| Formula | Space group | Method | Result |
|---|---|---|---|
| Zr2TiRu5B2 | P4/mbm | r²SCAN | unscreened Drude ħω_p 3.39 eV; minimum Drude plasma frequency over polarization directions 3.29 eV; lowest volume plasmon energy Ep 22.43 eV; solar-weighted absorptance of an optically thick sample 46 %; daylight transmittance of a 10 nm film 15 %; energy width ΔE of the hyperbolic window 0.00 eV |
| Mg4Pt3Ag | R-3m | r²SCAN | unscreened Drude ħω_p 6.74 eV; minimum Drude plasma frequency over polarization directions 6.65 eV; lowest volume plasmon energy Ep 14.86 eV; negative of the ratio of the real to the imaginary part of the permittivity at 633 nm 0.89; solar-weighted absorptance of an optically thick sample 23 %; daylight transmittance of a 10 nm film 28 % |
| ordered Mg0.2Zn0.8Pd | P4/mmm | r²SCAN | unscreened Drude ħω_p 6.74 eV; minimum Drude plasma frequency over polarization directions 6.35 eV; negative of the ratio of the real to the imaginary part of the permittivity at 633 nm 0.70; solar-weighted absorptance of an optically thick sample 32 %; daylight transmittance of a 10 nm film 39 %; energy width ΔE of the hyperbolic window 0.00 eV |
| Ba2Ni4InSn | P-3m1 | r²SCAN | unscreened Drude ħω_p 3.90 eV; minimum Drude plasma frequency over polarization directions 1.03 eV; lowest volume plasmon energy Ep 10.09 eV; solar-weighted absorptance of an optically thick sample 46 %; daylight transmittance of a 10 nm film 36 %; energy width ΔE of the hyperbolic window 0.06 eV |
| Sc3Au2In | P4/mmm | r²SCAN | unscreened Drude ħω_p 4.32 eV; minimum Drude plasma frequency over polarization directions 4.07 eV; lowest volume plasmon energy Ep 12.17 eV; negative of the ratio of the real to the imaginary part of the permittivity at 633 nm 0.06; solar-weighted absorptance of an optically thick sample 46 %; daylight transmittance of a 10 nm film 36 % |
| Y2Ru3Ga | R-3m | r²SCAN | unscreened Drude ħω_p 4.09 eV; minimum Drude plasma frequency over polarization directions 3.94 eV; lowest volume plasmon energy Ep 14.70 eV; negative of the ratio of the real to the imaginary part of the permittivity at 633 nm 0.34; solar-weighted absorptance of an optically thick sample 36 %; daylight transmittance of a 10 nm film 22 % |
| Sr4AuGa3 | Pmm2 | r²SCAN | unscreened Drude ħω_p 2.88 eV; minimum Drude plasma frequency over polarization directions 1.52 eV; lowest volume plasmon energy Ep 10.54 eV; negative of the ratio of the real to the imaginary part of the permittivity at 633 nm 0.35; solar-weighted absorptance of an optically thick sample 46 %; daylight transmittance of a 10 nm film 45 % |
| Hf5Ru4Al | P4/mmm | r²SCAN | unscreened Drude ħω_p 2.70 eV; minimum Drude plasma frequency over polarization directions 2.38 eV; lowest volume plasmon energy Ep 15.50 eV; solar-weighted absorptance of an optically thick sample 46 %; daylight transmittance of a 10 nm film 19 %; energy width ΔE of the hyperbolic window 0.00 eV |
| Sc3ZnGa2 | P-3m1 | r²SCAN | unscreened Drude ħω_p 3.13 eV; minimum Drude plasma frequency over polarization directions 3.04 eV; lowest volume plasmon energy Ep 14.02 eV; solar-weighted absorptance of an optically thick sample 45 %; daylight transmittance of a 10 nm film 20 %; energy width ΔE of the hyperbolic window 0.00 eV |
| Y2Ni3AlSi4 | P-4m2 | r²SCAN | unscreened Drude ħω_p 4.54 eV; minimum Drude plasma frequency over polarization directions 2.72 eV; lowest volume plasmon energy Ep 17.30 eV; solar-weighted absorptance of an optically thick sample 46 %; daylight transmittance of a 10 nm film 25 %; energy width ΔE of the hyperbolic window 0.00 eV |
| Mg5Pt | Pmma | r²SCAN | unscreened Drude ħω_p 5.76 eV; minimum Drude plasma frequency over polarization directions 5.21 eV; lowest volume plasmon energy Ep 10.10 eV; negative of the ratio of the real to the imaginary part of the permittivity at 633 nm 2.2; solar-weighted absorptance of an optically thick sample 17 %; daylight transmittance of a 10 nm film 32 % |
| BaRhAuP | P4/nmm | r²SCAN | unscreened Drude ħω_p 4.01 eV; minimum Drude plasma frequency over polarization directions 1.89 eV; lowest volume plasmon energy Ep 11.09 eV; negative of the ratio of the real to the imaginary part of the permittivity at 633 nm 0.13; solar-weighted absorptance of an optically thick sample 48 %; daylight transmittance of a 10 nm film 43 % |